Simulation summary

We ran r²SCAN on Ba$_6$CeO$_8$ (space group Fm$\bar{3}$m, #225) and found that its ΔE$_{hull}$ is 21 meV per atom, its atomization energy per atom is 5.56 eV/atom and its ρ$_{calc}$ is 5.58 g/cc.
When Sr$_3$Bi$_2$O (space group Cmcm, #63) is calculated with r²SCAN+rVV10, the Sr–O nearest-neighbor distance is 2.31 Å and the Sr–Bi nearest-neighbor distance is 3.48 Å.
We ran r²SCAN on Y$_3$Cu$_3$Al$_8$ (space group Immm, #71) and found that its E$_{form}$ is -0.45 eV/atom.
We ran LAK on MgAg$_2$ZrSe$_4$ (space group I$\bar{4}$2m, #121) and found that its calculated direct band gap is 2.023 eV.
When the O self-interstitial (O$_\text{i}$) in orthorhombic-I ZrO$_2$ (space group Pbca, #61) is calculated with HSE06, the (0/2-) charge transition level above the VBM is 2.38 eV and the (0/2-) charge transition level below the CBM is 2.99 eV.
We ran r²SCAN on Nd$_3$CuSiS$_7$ (space group P6$_3$, #173) and found that its Nd 5d orbital occupancy per atom is 1.8, its Cu 3d orbital occupancy per atom is 9.7, its Cu 3d-band center vs. VBM (occupied states) is -1.62 eV, its Si 3p orbital occupancy per atom is 2.2, its S 3p orbital occupancy per atom is 4.7 and its S 3p-band center vs. VBM (occupied states) is -2.61 eV.
We ran r²SCAN on HfNiAl$_4$ (space group Cmcm, #63) and found that its electric field gradient V$_{zz}$ at Hf is 14.8 ×10²¹ V/m², its EFG asymmetry parameter η at the Hf site is 0.73, its Hf quadrupolar coupling constant C$_Q$ (absolute value) is 1209 MHz, its max. NQR freq. (Hf) is 244 MHz, its electric field gradient V$_{zz}$ at Ni is -2.54 ×10²¹ V/m² and its EFG asymmetry parameter η at the Ni site is 0.88.
When BaAgScTe$_3$ (space group Pnma, #62) is calculated with HSE06, the calculated smallest valence-to-conduction band separation at the same k-point is 1.10 eV.